[r²SCAN] VMn₂Zn [P4/mmm, no. 123]: worst-axis resistivity scaling figure of merit ρ_0 × λ = 16.7 ×10⁻¹⁶ Ω m², transport spin polarization = 59 %
[r²SCAN] Ni₂RuRh₃ [Fddd, no. 70]: worst-axis resistivity scaling figure of merit ρ_0 × λ = 11.4 ×10⁻¹⁶ Ω m², transport spin polarization = -20 %
[r²SCAN] Ba₂Mg₄ZnIn₃ [P-4m2, no. 115]: worst-axis resistivity scaling figure of merit ρ_0 × λ = 23.5 ×10⁻¹⁶ Ω m²
[r²SCAN+rVV10] La₄AsP₂S [Imma, no. 74]: worst-axis resistivity scaling figure of merit ρ_0 × λ = 30.5 ×10⁻¹⁶ Ω m²
[r²SCAN] Y4C2TeS [P-6m2]: worst-axis resistivity scaling figure of merit ρ_0 × λ = 483 ×10⁻¹⁶ Ω m²
[r²SCAN] ZrMo₄ [I4/m, no. 87]: worst-axis resistivity scaling figure of merit ρ_0 × λ = 9.71 ×10⁻¹⁶ Ω m²
[r²SCAN] SrNi2Ga5 [Immm]: worst-axis resistivity scaling figure of merit ρ_0 × λ = 23.1 ×10⁻¹⁶ Ω m²
[r²SCAN] CoRu₇ [P-6m2, no. 187]: worst-axis resistivity scaling figure of merit ρ_0 × λ = 8.39 ×10⁻¹⁶ Ω m²